Calculated properties

| Formula | Space group | Theory | Remark | Electron effective mass [m_e] |
|---|---|---|---|---|
| CuMgPtO4 | Imma | r²SCAN | - | 14.00 |
| ReTl2OCl5 | I4mm, No. 107 | r2SCAN+rVV10 | - | 2.30 |
| VP2O7 | P-1, No. 2 | r2SCAN+U | - | 7.20 |
| Rb2CsIrO6 | Fm-3m | r²SCAN | - | 1.30 |
| Ga2HgS2Se2 | P1, No. 1 | HSE06 | - | 0.18 |
| LiNaSe | Pnma, No. 62 | r²SCAN | - | 0.27 |
| Cd2Pb2SSe3 | Pm, No. 6 | GLLB-SC | doubtful | 0.22 |
| HfCs2SeS2 | Cmcm, No. 63 | r2SCAN+rVV10 | - | 0.74 |
| Cr2LaKO8 | P21/c, No. 14 | r²SCAN | - | 11.00 |
| HgCd3SSe3 | Pm, No. 6 | r²SCAN | - | 0.07 |
| AlAsS3 | C2/m, No. 12 | r2SCAN+rVV10 | - | 0.38 |
| K2TeSe4 | C2/m, No. 12 | r2SCAN+rVV10 | - | 0.40 |